Crystal & Symmetry & Method & Remark & Result \\
\hline
Mo$_{2}$CuBiO$_{8}$ & P1 & r²SCAN & signs depend on the cell's orientation & electronic contribution to the electro-optic coefficient r11 2.66 pm/V; electronic contribution to the electro-optic coefficient r23 0.46 pm/V; electronic contribution to the electro-optic coefficient r21 -1.08 pm/V; electronic contribution to the electro-optic coefficient r13 -1.01 pm/V; electronic contribution to the electro-optic coefficient r61 -2.32 pm/V; electronic contribution to the electro-optic coefficient r22 0.48 pm/V \\
BaGeSe$_{2}$ & Pmc2$_{1}$ & r²SCAN and r²SCAN+rVV10 & signs depend on the cell's orientation & electronic contribution to the electro-optic coefficient r51 2.44 pm/V; electronic contribution to the electro-optic coefficient r13 1.62 pm/V; electronic contribution to the electro-optic coefficient r33 -0.13 pm/V; electronic contribution to the electro-optic coefficient r42 0.40 pm/V; electronic contribution to the electro-optic coefficient r23 0.38 pm/V \\
Al$_{6}$Sr$_{4}$O$_{12}$S & I-43m & r²SCAN & signs depend on the cell's orientation & electronic contribution to the electro-optic coefficient r41 0.41 pm/V \\
Er$_{4}$Na$_{5}$Si$_{4}$O$_{16}$F & I-4 & r²SCAN & signs depend on the cell's orientation & electronic contribution to the electro-optic coefficient r63 0.00 pm/V; electronic contribution to the electro-optic coefficient r41 0.00 pm/V; electronic contribution to the electro-optic coefficient r51 0.04 pm/V \\
aluminum orthovanadate & I-4 & r²SCAN & signs depend on the cell's orientation & electronic contribution to the electro-optic coefficient r51 -1.78 pm/V; electronic contribution to the electro-optic coefficient r13 -1.78 pm/V; electronic contribution to the electro-optic coefficient r41 -0.51 pm/V; electronic contribution to the electro-optic coefficient r63 -0.51 pm/V \\
Al4(P2S6)3 & C2 & r²SCAN and r²SCAN+rVV10 & signs depend on the cell's orientation & electronic contribution to the electro-optic coefficient r61 0.48 pm/V; electronic contribution to the electro-optic coefficient r12 0.48 pm/V; electronic contribution to the electro-optic coefficient r22 -0.46 pm/V; electronic contribution to the electro-optic coefficient r32 0.15 pm/V; electronic contribution to the electro-optic coefficient r43 0.09 pm/V; electronic contribution to the electro-optic coefficient r41 0.03 pm/V \\
Sr3Ga3Ge2SbO14 & P321 & r²SCAN & signs depend on the cell's orientation & electronic contribution to the electro-optic coefficient r11 0.46 pm/V; electronic contribution to the electro-optic coefficient r41 0.00 pm/V \\
PtSi$_{3}$As$_{2}$ & P1 & r²SCAN & signs depend on the cell's orientation & electronic contribution to the electro-optic coefficient r12 1.60 pm/V; electronic contribution to the electro-optic coefficient r61 1.40 pm/V; electronic contribution to the electro-optic coefficient r21 0.96 pm/V; electronic contribution to the electro-optic coefficient r62 1.00 pm/V; electronic contribution to the electro-optic coefficient r52 -0.83 pm/V; electronic contribution to the electro-optic coefficient r41 -0.74 pm/V \\